Compound & Space group & System & Theory & Remark & Result \\
\hline
LaMgAg$_4$ & F-43m & - & r²SCAN & - & imaginary part of the interband dielectric function at 0.5 eV 65; imaginary part of the interband dielectric function at 0.75 eV 61; imaginary part of the interband dielectric function at 1 eV 33; imaginary part of the interband dielectric function at 1.25 eV 34; imaginary part of the interband dielectric function at 1.5 eV 29; imaginary part of the interband dielectric function at 2 eV 14 \\
thortveitite-type magnesium diarsenate(111) & C2/m & O-terminated, with O and Mg beneath, from the bulk band edges & r²SCAN & - & surface electron affinity χ 3.5 eV \\
Ag2As2S7 & C2/m & - & r²SCAN & - & mean atomic volume 24 Å³ per atom \\
Hf$_2$NbC$_2$ & C2/c & - & r²SCAN & - & real part of the dielectric function at 633 nm 3.4; dielectric loss factor ε″ at 633 nm wavelength 14 \\
Ba$_2$AlAgO$_4$ & P4/mmm & - & HSE06 & - & heat of formation -2.4 eV/atom \\
Lu$_5$NiPb$_3$ & P6$_3$/mcm & - & r²SCAN & - & intensity reflection coefficient at 450 nm 53 %; intensity reflection coefficient at 550 nm 47 %; intensity reflection coefficient at 633 nm 52 %; intensity reflection coefficient at 650 nm 52 % \\
GdMoO5 & P21/c & - & r²SCAN & - & largest spin magnetic moment in an atom-centered sphere 6.85 Bohr magnetons; total energy of the lowest non-AM ordering minus that of the lowest AM ordering -0.9 meV per magnetic atom \\
KSb(PO$_4$)$_2$ & R-3 & - & r²SCAN & - & low-frequency dielectric constant 7 \\
antiperovskite Ba$_3$SnO & - & - & the RPA on formation and cohesion (on r2SCAN's orbitals) & - & E$_{coh}$ (RPA) 3.84 eV/atom \\
cadmium carbodiimide & R-3m & - & optB88-vdW & - & calculated band-gap energy 2.3 eV \\
BiCuO$_3$ & Pnma & hole carriers & r2SCAN + SOC & The undoped crystal's own electrons and holes change the coefficient by 10 μV/K or more up to 10¹⁸ per cm³ at 600 K and up to 10²⁰ at 900 K, and the second set's often at heavier doping and lower temperature too. Those values, of which some even have their sign reversed, hang on the gap, and on giving electrons and holes the same relaxation time. r2SCAN usually makes a gap too narrow & thermoelectric power (TEP) at room temperature with doping of 1e+18 per cubic centimetre 708 μV K⁻¹; thermoelectric power (TEP) at room temperature with doping of 1e+19 per cubic centimetre 510 μV K⁻¹; thermoelectric power (TEP) at room temperature with doping of 1e+20 per cubic centimetre 312 μV K⁻¹; thermoelectric power (TEP) at room temperature with doping of 1e+21 per cubic centimetre 119 μV K⁻¹ \\
orthorhombic lithium aluminum hexafluoride & - & - & r²SCAN & - & 1D u$_{rms}$(Li) at 298 K 0.122 Å; 1D u$_{rms}$(Al) at 298 K 0.077 Å; 1D u$_{rms}$(F) at 298 K 0.100 Å \\
Ag$_2$BeGeS$_4$ & I-4 & Ge vacancy & r2SCAN with HSE06 band edges & further charges may be stable & zero-phonon energy for hole capture at a centre of charge -1 1.52 eV; reorganization energy for hole capture by the q = -1 defect 0.62 eV; peak photon energy emitted if hole capture by the -1 charge state is radiative 0.90 eV; full width at half maximum of the emission band at room temperature for hole capture at charge -1 0.42 eV \\
Sr$_4$Ga$_2$Si$_5$ & P2/m & - & r²SCAN & - & lightness in the CIE L*a*b* color space 74; a* coordinate in CIELAB color space -5; CIE 1976 b* coordinate 1; C* (CIELAB color) 5 \\
SrYCuSi$_3$ & Fmmm & - & r²SCAN & - & electronic DOS at the Fermi energy 0.39 per eV per atom \\
Rb$_2$USi$_4$O$_{12}$ & P-1 & - & r2SCAN shifted to the HSE06 gap + SOC & - & refractive index at 589 nm in a direction 52° from the b axis 1.59; 589 nm refractive index for polarization 7° off the c-axis 1.59; principal refractive index at 589 nm (35° from a) 1.64 \\
Nb$_2$MoSb & Ama2 & - & r²SCAN & - & number of electrons in occupied 4d states per Nb atom 4.4; occupied Nb 4d band center relative to the Fermi level -2.47 eV; number of electrons in occupied 4d states per Mo atom 5.4; occupied Mo 4d band center relative to the Fermi level -2.43 eV; number of electrons in occupied 5s states per Sb atom 1.3; occupied Sb 5s band center relative to the Fermi level -11.12 eV \\
RhCu$_5$(010) & C2/m & 5.4 Å slab & GAM & - & N(E) within ~0.2 eV of E$_F$ 0.550 states/eV per atom \\
TiAu$_3$In$_2$ & P4/mmm & - & GGA-PBEsol & - & transverse acoustic velocity v$_T$ in polycrystalline form 1.043 km/s; Debye temperature derived from elastic moduli 133.6 K \\
barium silicide & P6/mmm & [11-20] axis strained uniaxially by +1% & MACE-MPA-0 (machine-learned potential) & - & energy difference ΔE with respect to the unstrained lattice 0.294 meV per atom; σ$_{uniaxial}$ (tensile > 0) 0.376 GPa \\
PdP$_3$O$_9$ & P-1 & - & r²SCAN & - & m$_e$* (DOS) 7.8 m₀; effective conduction band density of states (300 K) 5.5e+20 cm^-3; gap to the next-higher conduction band in the same spin channel 0.07 eV; spin splitting between the conduction band edges 0.28 eV; effective hole mass 20 m₀; DOS effective mass m*$_{DOS}$ (holes) 8.1 m₀ \\
GaVO3 & Cmcm & - & r2SCAN+U & - & 1D u$_{rms}$(Ga) at 0 K 0.036 Å; 1D u$_{rms}$(V) at 0 K 0.036 Å; 1D u$_{rms}$(O) at 0 K 0.051 Å \\
NaCuMnTeSe & P3m1 & 3:3 superlattice & HSE06 & - & mean atomic volume 24 Å³ per atom \\
MnAlF$_5$ & Cmcm & - & r2SCAN+U & - & K/G 2.31; v$_l$ 6.59 km/s; v$_t$ 3.45 km/s; average sound velocity 3.86 km/s; characteristic Debye temperature Θ 501 K; minimum phonon thermal conductivity 1.4 W m⁻¹ K⁻¹ \\